First-principles data

Crystal  Space group  System  Theory  Remark  Result  measured
ε-TaN  P-62m  -  r²SCAN, harmonic  -  r2SCAN ratio of the top to the bottom of the first phonon gap (1 if gapless) 2.17; zero-point energy (ZPE) calculated with r2SCAN 74.4 meV per atom; DFT (r2SCAN) vibrational entropy at T = 298 K 36.0 J/(mol K)  TaN (phase not stated): standard entropy 41.8 J/(mol K) (single crystal, 298 K)
HfPdZn<sub>4</sub>  P6/mmm  -  r²SCAN  -  energy above the convex hull 27 meV per atom; cohesive energy 3.07 eV/atom; electronic density of states at the Fermi level N(E<sub>F</sub>) 0.26 per eV per atom; γ<sub>bare</sub> 3.66 mJ/(mol K²); mass per unit volume 9.97 g cm⁻³; formation energy E<sub>f</sub> calculated with spin–orbit coupling (SOC) -0.341 eV/atom  -
Sc<sub>3</sub>BiSb<sub>2</sub>  Immm  -  r²SCAN, harmonic  -  r2SCAN ratio of the top to the bottom of the first phonon gap (1 if gapless) 1.18; zero-point energy (ZPE) calculated with r2SCAN 26.6 meV per atom; DFT (r2SCAN) vibrational entropy at T = 298 K 223.2 J/(mol K)  -
amorphous (SnO<sub>2</sub>)<sub>0.713</sub>(Ga<sub>2</sub>O<sub>3</sub>)<sub>0.149</sub>(WO<sub>3</sub>)<sub>0.138</sub>  -  -  r²SCAN+rVV10  a learned potential made the glass  vibrational entropy at 300 K 2.33 k_B per atom; zero-point energy 70.8 meV per atom  -
La<sub>3</sub>Ag<sub>3</sub>Ga<sub>8</sub>  Immm  -  r²SCAN  -  energy above the convex hull 33 meV per atom; cohesive energy 3.63 eV/atom; electronic density of states at the Fermi level N(E<sub>F</sub>) 0.22 per eV per atom; γ<sub>bare</sub> 7.3 mJ/(mol K²); mass per unit volume 7.52 g cm⁻³  -
Zr<sub>8</sub>RhPd<sub>3</sub>  P4/mmm  -  r²SCAN  -  energy above the convex hull 3 meV per atom; cohesive energy 5.79 eV/atom; electronic density of states at the Fermi level N(E<sub>F</sub>) 0.71 per eV per atom; γ<sub>bare</sub> 19.9 mJ/(mol K²); mass per unit volume 8.04 g cm⁻³  -
V3TeSe  Cmcm  -  PBEsol+DMFT  -  electronic heat capacity coefficient 16.835 mJ/(mol K²)  -
Cu2HgSnTe4  No. 121  -  r²SCAN  -  softest optical mode frequency at q = 0 (negative if unstable) 35.34 1/cm; direction-averaged CLTE at 300 K 9.812 10⁻⁶/K; thermodynamic Grüneisen parameter γ<sub>th</sub> at 300 K 1.080; isobaric heat capacity C<sub>p</sub> at T = 300 K 196.00 J/(mol K); entropy at 298.15 K 362.64 J/(mol K)  -
DyCoSn<sub>2</sub>  P-1  -  r²SCAN  -  vibrational entropy at 50 K 24.4 J/(mol K); vibrational entropy at 100 K 65.6 J/(mol K); vibrational entropy at 200 K 124.4 J/(mol K); vibrational entropy at 298 K 162.0 J/(mol K); vibrational entropy at 600 K 230.4 J/(mol K); vibrational entropy at 1000 K 280.8 J/(mol K)  -
Ti<sub>2</sub>VC<sub>3</sub>  Immm  -  r²SCAN  -  energy above the convex hull 22 meV per atom; cohesive energy 6.98 eV/atom; electronic density of states at the Fermi level N(E<sub>F</sub>) 0.34 per eV per atom; γ<sub>bare</sub> 4.74 mJ/(mol K²); mass per unit volume 5.22 g cm⁻³  -
ScHf<sub>2</sub>Sn  Cmcm  element: Sc  r²SCAN, harmonic, at constant volume  -  r2SCAN harmonic phonon heat capacity at 298 K 96.4 J/(mol K)  -
EuBrCl<sub>2</sub>  Pm  -  r²SCAN+rVV10  -  energy above the convex hull 80 meV per atom; cohesive energy 3.81 eV/atom; electronic density of states at the Fermi level N(E<sub>F</sub>) 0.58 per eV per atom; γ<sub>bare</sub> 5.52 mJ/(mol K²); mass per unit volume 4.79 g cm⁻³  -